First-principles data

* SiGe4C (P3m1): hybrid DFT (HSE06) elastic-constant Debye temperature T_D 442.6 K
* C₁₇H₁₆N₂ (P1̄), Va_N defect, lattice site 2i, frac. coords [0.17, 0.87, 0.19]: r2SCAN+rVV10 with HSE06 band edges (+/0) charge transition level above the VBM 0.36 eV, (+/0) charge transition level below the CBM 3.22 eV, (0/-) charge transition level above the VBM 3.06 eV, (0/-) charge transition level below the CBM 0.52 eV
* Cs₂Cu₃F₁₁Sb (Pm): r2SCAN+U calculated electronic band gap 2.1 eV
* Au₃GaY₂ (Pmm2): DFT (r2SCAN) bulk resistivity times mean free path along the axis where the product is largest 24.8 ×10⁻¹⁶ Ω m²
* Ba₆I₃N₂Rh (C2/m): r2SCAN+rVV10 volume 33 Å3/atom
* largely disordered La3Ru on amorphous HfSiO4 with 7 O/nm² between them: r2SCAN with HSE06 band edges (remark: a learned potential made the glass; doubtful) p-type barrier height 5.097 eV
* Be3(AsO4)2·2H2O (C2/c): DFT (r2SCAN) elastic stiffness C44 31.5 GPa, elastic stiffness C55 52.6 GPa, elastic stiffness C66 17.7 GPa, elastic stiffness C15 39.7 GPa, elastic stiffness C25 3.5 GPa, elastic stiffness C35 24.8 GPa
* As₂La₄SeSi (P2/m): r2SCAN+rVV10 La 5d partial density of states at the Fermi level per eV per La atom 0.12, La 4f partial density of states at the Fermi level per eV per La atom 0.023, Si 3p partial density of states at the Fermi level per eV per Si atom 0.29, As 4s partial density of states at the Fermi level per eV per As atom 0.001, As 4p partial density of states at the Fermi level per eV per As atom 0.066, Se 4p partial density of states at the Fermi level per eV per Se atom 0.010
* C₃CuTi₄ (P6₃/mmc): DFT (r2SCAN) μ_0M 0.060 T, Fermi-level spin polarization -26 %
* Cu₂S₂Sr(100) surface (Pnma), Cu-terminated, with Cu and S beneath, from the bulk band edges: hybrid DFT (HSE06) surface ionization potential (IP) 5.3 eV
* F₆H₂Rh (C2/c): r2SCAN+rVV10 ΔE_hull 51 meV atom⁻¹, cohesive energy 3.38 eV atom⁻¹, theoretical density 3.62 g/cc
* Cr₂TaTe₆ (C2/m): r2SCAN+rVV10 Cr-site μ_spin magnitude (incl. SOC) 3.02 μB, net μ_spin (SOC) 5.59 μB per formula unit